Computed values

SrAu2S4 in I41/a, No. 88 was studied in r2SCAN, where its root-mean-square displacement of Sr along one axis at 298 K equals 0.112 Å, its root-mean-square displacement of Au along one axis at 298 K equals 0.091 Å and its root-mean-square displacement of S along one axis at 298 K equals 0.104 Å.
Within r2SCAN, TlCuHfSe3 in Cmcm is found to have a root-mean-square displacement of Tl along one axis at 298 K of 0.177 Å, a root-mean-square displacement of Cu along one axis at 298 K of 0.129 Å, a root-mean-square displacement of Hf along one axis at 298 K of 0.102 Å and a root-mean-square displacement of Se along one axis at 298 K of 0.098 Å.
samarium aluminate (SmAlO3) in Pnma, No. 62 was studied in r2SCAN, where its root-mean-square displacement of Sm along one axis at 298 K equals 0.062 Å, its root-mean-square displacement of Al along one axis at 298 K equals 0.055 Å and its root-mean-square displacement of O along one axis at 298 K equals 0.069 Å.
Within r2SCAN+U, Ba2MnTiO6 in R-3m is found to have a root-mean-square displacement of Ba along one axis at 298 K of 0.076 Å, a root-mean-square displacement of Mn along one axis at 298 K of 0.057 Å, a root-mean-square displacement of Ti along one axis at 298 K of 0.062 Å and a root-mean-square displacement of O along one axis at 298 K of 0.078 Å.
Ba4PdTi2O10 in Cmce, No. 64 was studied in r2SCAN, where its root-mean-square displacement of Ba along one axis at 298 K equals 0.089 Å, its root-mean-square displacement of Pd along one axis at 298 K equals 0.063 Å, its root-mean-square displacement of Ti along one axis at 298 K equals 0.068 Å and its root-mean-square displacement of O along one axis at 298 K equals 0.097 Å.
Within r2SCAN, Ca2YSbO6 in R-3, No. 148 is found to have a root-mean-square displacement of Ca along one axis at 298 K of 0.092 Å, a root-mean-square displacement of Y along one axis at 298 K of 0.063 Å, a root-mean-square displacement of Sb along one axis at 298 K of 0.054 Å and a root-mean-square displacement of O along one axis at 298 K of 0.091 Å.
Within r2SCAN, Co3Ni in P63/mmc, No. 194 is found to have a root-mean-square displacement of Co along one axis at 298 K of 0.061 Å and a root-mean-square displacement of Ni along one axis at 298 K of 0.063 Å.
Within r2SCAN, α-PbO2-type germanium dioxide is found to have a root-mean-square displacement of Ge along one axis at 298 K of 0.049 Å and a root-mean-square displacement of O along one axis at 298 K of 0.059 Å.